DFT results

1. PrAsS [Pnma]: DFT-HSE06 undoped conductivity over relaxation time (a, 300 K) 0.063 ×10¹⁸ per Ω m s, undoped conductivity over relaxation time (a, 600 K) 0.19 ×10¹⁸ per Ω m s, undoped conductivity over relaxation time (a, 900 K) 0.38 ×10¹⁸ per Ω m s, undoped conductivity over relaxation time (b, 300 K) 4.4 ×10¹⁸ per Ω m s, undoped conductivity over relaxation time (b, 600 K) 14 ×10¹⁸ per Ω m s, undoped conductivity over relaxation time (b, 900 K) 25 ×10¹⁸ per Ω m s
2. tetragonal Rb2PdI2Br4 [I4/mmm, no. 139]: r2SCAN with spin–orbit coupling (remark: The undoped crystal's own electrons and holes change the coefficient by 10 μV/K or more up to 10¹⁸ per cm³ at 300 K, up to 10¹⁹ at 600 K and up to 10²⁰ at 900 K, and the second set's often at heavier doping and lower temperature too. Those values, of which some even have their sign reversed, hang on the gap, and on giving electrons and holes the same relaxation time. r2SCAN usually makes a gap too narrow. HSE06 gives these bands a gap of 0.85 eV) undoped conductivity over relaxation time (a, 300 K) 0.0022 ×10¹⁸ per Ω m s, undoped conductivity over relaxation time (a, 600 K) 0.097 ×10¹⁸ per Ω m s, undoped conductivity over relaxation time (a, 900 K) 0.42 ×10¹⁸ per Ω m s, undoped conductivity over relaxation time (c, 300 K) 0.025 ×10¹⁸ per Ω m s, undoped conductivity over relaxation time (c, 600 K) 1.3 ×10¹⁸ per Ω m s, undoped conductivity over relaxation time (c, 900 K) 6.8 ×10¹⁸ per Ω m s
3. tetragonal ordered In0.5Ga0.5As [I-42d, no. 122]: HSE06 with spin–orbit coupling undoped conductivity over relaxation time (600 K) 0.0012 ×10¹⁸ per Ω m s, undoped conductivity over relaxation time (900 K) 0.031 ×10¹⁸ per Ω m s
4. Cd2SeS [P-4m2]: HSE06 with spin–orbit coupling undoped conductivity over relaxation time (900 K) 0.00015 ×10¹⁸ per Ω m s
5. tetragonal ordered Mg0.5Hg0.5SiP2 [I-4, no. 82]: r2SCAN with spin–orbit coupling undoped conductivity over relaxation time (a, 900 K) 0.00023 ×10¹⁸ per Ω m s, undoped conductivity over relaxation time (c, 900 K) 0.00015 ×10¹⁸ per Ω m s
6. Be2Si2AsP3 [C2]: HSE06 with spin–orbit coupling undoped conductivity over relaxation time (best conducting, 900 K) 0.00032 ×10¹⁸ per Ω m s, undoped conductivity over relaxation time (second, 900 K) 0.00027 ×10¹⁸ per Ω m s, undoped conductivity over relaxation time (third, 900 K) 0.00025 ×10¹⁸ per Ω m s
7. rhombohedral BiAsTeSe2 [R3m, no. 160]: r2SCAN with spin–orbit coupling (remark: The undoped crystal's own electrons and holes change the coefficient by 10 μV/K or more up to 10¹⁸ per cm³ at 300 K, up to 10¹⁹ at 600 K and up to 10²⁰ at 900 K, and the second set's often at heavier doping and lower temperature too. Those values, of which some even have their sign reversed, hang on the gap, and on giving electrons and holes the same relaxation time. r2SCAN usually makes a gap too narrow. HSE06 gives these bands a gap of 0.24 eV) undoped conductivity over relaxation time (300 K) 0.064 ×10¹⁸ per Ω m s, undoped conductivity over relaxation time (600 K) 0.69 ×10¹⁸ per Ω m s, undoped conductivity over relaxation time (900 K) 2.3 ×10¹⁸ per Ω m s
8. monoclinic AsTeSe3 [P21/m, no. 11]: HSE06 with spin–orbit coupling undoped conductivity over relaxation time (third, 300 K) 8.6 ×10¹⁸ per Ω m s, undoped conductivity over relaxation time (third, 600 K) 8.7 ×10¹⁸ per Ω m s, undoped conductivity over relaxation time (third, 900 K) 8.9 ×10¹⁸ per Ω m s
9. orthorhombic Mg6Sn2Si [Immm, no. 71]: HSE06 with spin–orbit coupling undoped conductivity over relaxation time (300 K) 0.011 ×10¹⁸ per Ω m s, undoped conductivity over relaxation time (600 K) 0.56 ×10¹⁸ per Ω m s, undoped conductivity over relaxation time (900 K) 2.9 ×10¹⁸ per Ω m s
10. monoclinic Sr2SnSbP [P21/m, no. 11]: r2SCAN with spin–orbit coupling (remark: The undoped crystal's own electrons and holes change the coefficient by 10 μV/K or more up to 10¹⁸ per cm³ at 600 K and up to 10¹⁹ at 900 K, and the second set's often at heavier doping and lower temperature too. Those values, of which some even have their sign reversed, hang on the gap, and on giving electrons and holes the same relaxation time. r2SCAN usually makes a gap too narrow. HSE06 gives these bands a gap of 0.83 eV) undoped conductivity over relaxation time (600 K) 0.016 ×10¹⁸ per Ω m s, undoped conductivity over relaxation time (900 K) 0.20 ×10¹⁸ per Ω m s
11. BaYAuTeSe2 [Cmcm]: HSE06 with spin–orbit coupling undoped conductivity over relaxation time (a, 900 K) 0.0021 ×10¹⁸ per Ω m s, undoped conductivity over relaxation time (b, 900 K) 0.00020 ×10¹⁸ per Ω m s, undoped conductivity over relaxation time (c, 900 K) 0.00090 ×10¹⁸ per Ω m s
12. orthorhombic GeAs2 [Pbam, no. 55]: HSE06 with spin–orbit coupling undoped conductivity over relaxation time (600 K) 3.9e-05 ×10¹⁸ per Ω m s, undoped conductivity over relaxation time (900 K) 0.0044 ×10¹⁸ per Ω m s
13. orthorhombic K2S5 [P212121, no. 19]: r2SCAN with spin–orbit coupling undoped conductivity over relaxation time (a, 900 K) 4.4e-05 ×10¹⁸ per Ω m s, undoped conductivity over relaxation time (b, 900 K) 4.4e-05 ×10¹⁸ per Ω m s
14. SrAg2SnSe2S2 [C2]: r2SCAN with spin–orbit coupling (remark: The undoped crystal's own electrons and holes change the coefficient by 10 μV/K or more up to 10¹⁸ per cm³ at 600 K and up to 10¹⁹ at 900 K, and the second set's often at heavier doping and lower temperature too. Those values hang on the gap, and on giving electrons and holes the same relaxation time. r2SCAN usually makes a gap too narrow. HSE06 gives these bands a gap of 0.83 eV) undoped conductivity over relaxation time (third, 300 K) 0.00040 ×10¹⁸ per Ω m s, undoped conductivity over relaxation time (third, 600 K) 0.039 ×10¹⁸ per Ω m s, undoped conductivity over relaxation time (third, 900 K) 0.22 ×10¹⁸ per Ω m s
15. rhombohedral ordered HgTe0.8Se0.2 [R3m, no. 160]: r2SCAN with spin–orbit coupling (remark: The undoped crystal's own electrons and holes change the coefficient by 10 μV/K or more up to 10¹⁹ per cm³ at 300 K, up to 10²⁰ at 600 K and up to 10²⁰ at 900 K, and the second set's often at heavier doping and lower temperature too. Those values, of which some even have their sign reversed, hang on the overlap, and on giving electrons and holes the same relaxation time. r2SCAN can close a real gap. HSE06 gives these bands no gap) undoped conductivity over relaxation time (a, 300 K) 1.1 ×10¹⁸ per Ω m s, undoped conductivity over relaxation time (a, 600 K) 2.7 ×10¹⁸ per Ω m s, undoped conductivity over relaxation time (a, 900 K) 4.8 ×10¹⁸ per Ω m s
16. marcasite-type RuAs2: r2SCAN with spin–orbit coupling (remark: The undoped crystal's own electrons and holes change the coefficient by 10 μV/K or more up to 10¹⁸ per cm³ at 600 K and up to 10²⁰ at 900 K, and the second set's often at heavier doping and lower temperature too. Those values hang on the gap, and on giving electrons and holes the same relaxation time. r2SCAN usually makes a gap too narrow. HSE06 gives these bands a gap of 0.97 eV) undoped conductivity over relaxation time (c, 300 K) 5.1e-05 ×10¹⁸ per Ω m s, undoped conductivity over relaxation time (c, 600 K) 0.046 ×10¹⁸ per Ω m s, undoped conductivity over relaxation time (c, 900 K) 0.62 ×10¹⁸ per Ω m s
17. CdGeAsP [I212121]: r2SCAN with spin–orbit coupling (remark: The undoped crystal's own electrons and holes change the coefficient by 10 μV/K or more up to 10¹⁸ per cm³ at 900 K, and the second set's often at heavier doping and lower temperature too. Those values hang on the gap, and on giving electrons and holes the same relaxation time. r2SCAN usually makes a gap too narrow. HSE06 gives these bands a gap of 1.07 eV) undoped conductivity over relaxation time (a, 600 K) 0.0044 ×10¹⁸ per Ω m s, undoped conductivity over relaxation time (a, 900 K) 0.074 ×10¹⁸ per Ω m s, undoped conductivity over relaxation time (b, 600 K) 0.0040 ×10¹⁸ per Ω m s, undoped conductivity over relaxation time (b, 900 K) 0.068 ×10¹⁸ per Ω m s, undoped conductivity over relaxation time (c, 600 K) 0.0052 ×10¹⁸ per Ω m s, undoped conductivity over relaxation time (c, 900 K) 0.083 ×10¹⁸ per Ω m s
18. orthorhombic Sr3GaP3 [Cmce, no. 64]: r2SCAN with spin–orbit coupling (remark: The undoped crystal's own electrons and holes change the coefficient by 10 μV/K or more up to 10¹⁸ per cm³ at 900 K, and the second set's often at heavier doping and lower temperature too. Those values hang on the gap, and on giving electrons and holes the same relaxation time. r2SCAN usually makes a gap too narrow. HSE06 gives these bands a gap of 1.37 eV) undoped conductivity over relaxation time (a, 600 K) 0.00016 ×10¹⁸ per Ω m s, undoped conductivity over relaxation time (a, 900 K) 0.0082 ×10¹⁸ per Ω m s, undoped conductivity over relaxation time (b, 600 K) 0.00022 ×10¹⁸ per Ω m s, undoped conductivity over relaxation time (b, 900 K) 0.012 ×10¹⁸ per Ω m s, undoped conductivity over relaxation time (c, 600 K) 0.00032 ×10¹⁸ per Ω m s, undoped conductivity over relaxation time (c, 900 K) 0.015 ×10¹⁸ per Ω m s
19. LaBiS3 [P21/m]: HSE06 with spin–orbit coupling undoped conductivity over relaxation time (900 K) 0.0021 ×10¹⁸ per Ω m s
20. monoclinic SrCuScSe3 [P21/m, no. 11]: HSE06 with spin–orbit coupling undoped conductivity over relaxation time (600 K) 3.6e-05 ×10¹⁸ per Ω m s, undoped conductivity over relaxation time (900 K) 0.0036 ×10¹⁸ per Ω m s
21. hexagonal LiBaP [P63/mmc, no. 194]: r2SCAN with spin–orbit coupling undoped conductivity over relaxation time (900 K) 0.0030 ×10¹⁸ per Ω m s
22. cubic SnS2 [Fd-3m, no. 227]: r2SCAN with spin–orbit coupling undoped conductivity over relaxation time (900 K) 0.0024 ×10¹⁸ per Ω m s
23. orthorhombic Hg2ZnO3 [Cmc21, no. 36]: r2SCAN with spin–orbit coupling (remark: The undoped crystal's own electrons and holes change the coefficient by 10 μV/K or more up to 10²⁰ per cm³ at 300 K, up to 10²⁰ at 600 K and up to 10²¹ at 900 K, and the second set's often at heavier doping and lower temperature too. Those values, of which some even have their sign reversed, hang on the gap, and on giving electrons and holes the same relaxation time. r2SCAN usually makes a gap too narrow. HSE06 gives these bands a gap of 0.08 eV) undoped conductivity over relaxation time (a, 300 K) 1.3 ×10¹⁸ per Ω m s, undoped conductivity over relaxation time (a, 600 K) 4.6 ×10¹⁸ per Ω m s, undoped conductivity over relaxation time (a, 900 K) 8.5 ×10¹⁸ per Ω m s, undoped conductivity over relaxation time (b, 300 K) 0.93 ×10¹⁸ per Ω m s, undoped conductivity over relaxation time (b, 600 K) 4.0 ×10¹⁸ per Ω m s, undoped conductivity over relaxation time (b, 900 K) 7.9 ×10¹⁸ per Ω m s
24. rock salt ErAs: r2SCAN with spin–orbit coupling (remark: The undoped crystal's own electrons and holes change the coefficient by 10 μV/K or more up to 10²⁰ per cm³ at 300 K, up to 10²¹ at 600 K and up to 10²¹ at 900 K, and the second set's often at heavier doping and lower temperature too. Those values, of which some even have their sign reversed, hang on the overlap, and on giving electrons and holes the same relaxation time. r2SCAN can close a real gap. In the DFT code and without spin-orbit coupling, HSE06 gives these bands no gap) undoped conductivity over relaxation time (300 K) 81 ×10¹⁸ per Ω m s, undoped conductivity over relaxation time (600 K) 83 ×10¹⁸ per Ω m s, undoped conductivity over relaxation time (900 K) 85 ×10¹⁸ per Ω m s